Simulation summary

TiTa3(PO4)6 (space group P1); r2SCAN+U; nearest-neighbour P–O distance: 1.48 Å; nearest-neighbour Ta–O distance: 1.94 Å; nearest-neighbour Ti–O distance: 1.99 Å
ordered Cs₁.₅K₀.₅CrO₄ (space group P3̄m1); r²SCAN; nearest-neighbour Cr–O distance: 1.62 Å; nearest-neighbour K–O distance: 2.69 Å; nearest-neighbour Cs–O distance: 2.95 Å
ZnAlMoO4 (space group Cmcm); r2SCAN+U; nearest-neighbour Al–O distance: 1.73 Å; nearest-neighbour Zn–O distance: 1.89 Å; nearest-neighbour Mo–O distance: 2.11 Å
platinum diarsenide (space group Pnnm); r²SCAN; nearest-neighbour spacing d(As–As): 2.44 Å; nearest-neighbour Pt–As distance: 2.49 Å
Rh2In9 (space group P21/c); r²SCAN; nearest-neighbour Rh–In distance: 2.66 Å
NaMgCo₂F₈ (space group Cmmm); r2SCAN+U; nearest-neighbour Co–F distance: 1.91 Å; nearest-neighbour Mg–F distance: 1.97 Å; nearest-neighbour Na–F distance: 2.18 Å
K₂AgNiBr₆ (space group I4/m); r2SCAN+U+rVV10; nearest-neighbour Ni–Br distance: 2.51 Å; nearest-neighbour Ag–Br distance: 2.62 Å; nearest-neighbour K–Br distance: 3.35 Å
BaMnSe₃ (space group P2₁/m); r2SCAN+rVV10; nearest-neighbour Mn–Se distance: 2.39 Å; nearest-neighbour Ba–Se distance: 3.30 Å
ordered NaSn₀.₅Ge₀.₅P (space group P3m1); r2SCAN+rVV10; nearest-neighbour Ge–P distance: 2.46 Å; nearest-neighbour Sn–P distance: 2.56 Å; nearest-neighbour Na–P distance: 2.93 Å
Cu₂CrTe₃ (space group C2/m); r²SCAN; nearest-neighbour Cu–Te distance: 2.55 Å; nearest-neighbour Cr–Te distance: 2.72 Å
Ca₂AuZn (space group P2₁/m); r²SCAN; nearest-neighbour Au–Zn distance: 2.66 Å; nearest-neighbour Ca–Au distance: 3.12 Å; nearest-neighbour Ca–Zn distance: 3.12 Å
MgHfTi (space group P4/nmm); r²SCAN; nearest-neighbour Hf–Ti distance: 2.96 Å; nearest-neighbour spacing d(Mg–Mg): 3.01 Å
AgIn2Ga2 (space group Ibam); r²SCAN; nearest-neighbour Ag–Ga distance: 2.72 Å; nearest-neighbour In–Ga distance: 2.77 Å
Cu₂HfSn (space group P6₃/mmc); r²SCAN; nearest-neighbour spacing d(Cu–Cu): 2.46 Å; nearest-neighbour Cu–Sn distance: 2.61 Å; nearest-neighbour Cu–Hf distance: 2.76 Å
K₂Hg₃Ge₂Se₈ (space group Aea2); r2SCAN+rVV10; nearest-neighbour Ge–Se distance: 2.31 Å; nearest-neighbour Hg–Se distance: 2.49 Å; nearest-neighbour K–Se distance: 3.29 Å
FeS (space group Cmme); r2SCAN+rVV10; nearest-neighbour Fe–S distance: 2.29 Å
KTlBaF₆ (space group P3̄1c); r²SCAN; nearest-neighbour Tl–F distance: 2.18 Å; nearest-neighbour Ba–F distance: 2.61 Å; nearest-neighbour K–F distance: 2.62 Å
Na3PO3S (space group R3c); r²SCAN; nearest-neighbour P–O distance: 1.54 Å; nearest-neighbour P–S distance: 2.09 Å; nearest-neighbour Na–O distance: 2.35 Å
Hf₂CoPt (space group Cmcm); r²SCAN; nearest-neighbour Hf–Pt distance: 2.72 Å; nearest-neighbour Hf–Co distance: 2.75 Å
CaLaSi₄ (space group I4̄m2); r²SCAN; nearest-neighbour spacing d(Si–Si): 2.30 Å; nearest-neighbour Ca–Si distance: 3.10 Å; nearest-neighbour La–Si distance: 3.10 Å
Au₈GaGe₂ (space group P2/m); r²SCAN; nearest-neighbour Au–Ge distance: 2.53 Å; nearest-neighbour Au–Ga distance: 2.65 Å
La₂AgAu₃Sn₄ (space group P4̄m2); r²SCAN; nearest-neighbour Au–Sn distance: 2.65 Å; nearest-neighbour Ag–Sn distance: 2.76 Å; nearest-neighbour La–Sn distance: 3.49 Å
CeGdO₂S (space group P3m1); r²SCAN; nearest-neighbour Gd–O distance: 2.30 Å; nearest-neighbour Ce–O distance: 2.36 Å; nearest-neighbour Gd–S distance: 2.94 Å
Ti2NbAuC (space group P4/mmm); r²SCAN; nearest-neighbour Ti–C distance: 2.09 Å; nearest-neighbour Nb–C distance: 2.13 Å; nearest-neighbour Nb–Au distance: 2.96 Å
Sr2CuO2IBr (space group I4mm); r2SCAN+U+rVV10; nearest-neighbour Cu–O distance: 2.00 Å; nearest-neighbour Sr–O distance: 2.58 Å; nearest-neighbour Cu–Br distance: 3.02 Å; nearest-neighbour Sr–I distance: 3.33 Å
CsCu₂PdCl₈ (space group C2/m); r2SCAN+rVV10; nearest-neighbour Cu–Cl distance: 2.15 Å; nearest-neighbour Pd–Cl distance: 2.37 Å; nearest-neighbour Cs–Cl distance: 3.45 Å
Hf₄CuP (space group P4/mcc); r²SCAN; nearest-neighbour spacing d(Cu–Cu): 2.61 Å; nearest-neighbour spacing d(P–P): 2.61 Å; nearest-neighbour Hf–P distance: 2.74 Å
Sr₅AgAu₂ (space group I4/mcm); r²SCAN; nearest-neighbour spacing d(Au–Au): 2.97 Å; nearest-neighbour Sr–Au distance: 3.28 Å; nearest-neighbour Sr–Ag distance: 3.56 Å
Pb₅SnCl₁₂ (space group C2/m); r2SCAN+rVV10; nearest-neighbour Sn–Cl distance: 2.87 Å; nearest-neighbour Pb–Cl distance: 2.91 Å
K4MnNp3O12 (space group Im-3m); r2SCAN+U; nearest-neighbour Np–O distance: 1.96 Å; nearest-neighbour Mn–O distance: 2.25 Å; nearest-neighbour K–O distance: 2.98 Å
SrCr₃(P₂O₇)₂ (space group P2₁/c); r2SCAN+U; nearest-neighbour P–O distance: 1.51 Å; nearest-neighbour Cr–O distance: 2.04 Å; nearest-neighbour Sr–O distance: 2.58 Å
Ca₂Pd₃AgAl₄ (space group P4̄m2); r²SCAN; nearest-neighbour Pd–Al distance: 2.46 Å; nearest-neighbour Ag–Al distance: 2.55 Å; nearest-neighbour Ca–Pd distance: 3.32 Å